* SrHfPtAu<sub>2</sub> (P3m1, no. 156): DFT-r2SCAN net moment 0.00 μB/atom
* CaNi<sub>4</sub>As<sub>2</sub> (R-3m, no. 166): DFT-r2SCAN permittivity at 633 nm (ε1) -4.5, permittivity at 633 nm (ε2) 14
* BaZrN<sub>2</sub> (P4/nmm, no. 129), La incorporated on the Ba sublattice, at the chemical potential limit most favorable to the defect: r2SCAN with HSE06 band edges (remark: further charges may be stable) formation energy with Fermi level at valence band top (charge +1) -1.77 eV
* InGa<sub>3</sub>N<sub>4</sub> (R3m, no. 160): DFT (LDA) (remark: doubtful: it includes the strain energy of another functional's geometry) energy of formation -0.73 eV/atom
* VW<sub>3</sub>Se<sub>7</sub>Te (P3m1, no. 156): r2SCAN+D3(BJ) calculated band gap 0.00 eV
* Li2O2 (C2/m), F on O's site: r2SCAN with HSE06 band edges (remark: further charges may be stable) unpaired electrons (charge 0) 1, unpaired electrons (charge -1) 0.00
* InAl<sub>3</sub>N<sub>4</sub> (Cm, no. 8): DFT-r2SCAN elastic constant (C46) -5.1 GPa
* terbium chromate(V) (TbCrO<sub>4</sub>) (I4<sub>1</sub>/amd, no. 141), (101)-oriented surface, top layer O, then CrO and O: DFT-r2SCAN surface energy 0.93 J/m2
* Ba<sub>3</sub>Si<sub>2</sub>B<sub>6</sub>O<sub>16</sub> (P-1, no. 2), Al incorporated on the Si sublattice, at the chemical potential limit most favorable to the defect: r2SCAN with HSE06 band edges (remark: further charges may be stable) formation energy with Fermi level at valence band top (charge 0) 1.11 eV, formation energy with Fermi level at valence band top (charge -1) 2.69 eV
* CuSn (Pnma, no. 62): DFT-r2SCAN nearest neighbours (Cu–Cu) 2.49 Å, nearest neighbours (Cu–Sn) 2.69 Å
* In2Au4SbBi (Fmmm): PET-OMat-S (machine-learned potential) (remark: doubtful: it relaxed to a cell whose proportions differ from the given one's by over 8%) lowest optical phonon at the zone centre (negative if imaginary) 23.86 cm⁻¹
* Ba<sub>5</sub>Au<sub>2</sub>O<sub>8</sub> (I4/mmm, no. 139): MACE-MPA-0 (machine-learned potential) volume 18.4 Å³/atom
* LaHI<sub>2</sub> (R3m, no. 160): r2SCAN+rVV10 mean electron mass 2.00 m_e
* Cs2US4 (I4/mmm): r2SCAN+rVV10 shifted to the HSE06 gap refractive index at long wavelengths 2.57, electronic permittivity 6.61, refractive index at 589 nm 1.96, birefringence at long wavelengths 0.243, birefringence at 589 nm 1.504, onset of direct absorption at 1 per μm 1.46 eV
* Y3Ir2Sn4 (C2/m): DFT-r2SCAN electrons per atom (filled shells, Y 4d) 2.1, band centre from the Fermi level (filled shells, Y 4d) -2.32 eV, electrons per atom (filled shells, Ir 5d) 8.1, band centre from the Fermi level (filled shells, Ir 5d) -2.70 eV, electrons per atom (filled shells, Sn 5s) 1.4, band centre from the Fermi level (filled shells, Sn 5s) -7.94 eV
* Co<sub>3</sub>Ga<sub>2</sub>B<sub>3</sub> (Cmcm, no. 63): DFT-r2SCAN density 7.15 g/cm³, energy above competing phases 69 meV/atom, cohesive energy 4.96 eV/atom, states at Fermi level 0.27 per eV per atom